First-principles data

β-In0.25Al0.75GaO3/β-AlGa0.5In0.5O3 heterojunction on a (001) β-In0.25Al0.75GaO3 substrate by a dielectric-dependent hybrid + SOC → band offset CBM(β-AlGa0.5In0.5O3) − CBM(β-In0.25Al0.75GaO3) -0.270 eV, calculated band gap of β-In0.25Al0.75GaO3 5.496 eV, calculated band gap of β-AlGa0.5In0.5O3 5.142 eV
In0.1875Al0.8125As/In0.4375Ga0.5625As0.8125P0.1875 on GaAs(001) by HSE06 + SOC → band offset CBM(In₀.₄₃₇₅Ga₀.₅₆₂₅As₀.₈₁₂₅P₀.₁₈₇₅) − CBM(In₀.₁₈₇₅Al₀.₈₁₂₅As) -0.429 eV, band offset VBM(In₀.₁₈₇₅Al₀.₈₁₂₅As) − VBM(In₀.₄₃₇₅Ga₀.₅₆₂₅As₀.₈₁₂₅P₀.₁₈₇₅) -0.434 eV, calculated band gap of In₀.₁₈₇₅Al₀.₈₁₂₅As 1.848 eV, calculated band gap of In₀.₄₃₇₅Ga₀.₅₆₂₅As₀.₈₁₂₅P₀.₁₈₇₅ 0.985 eV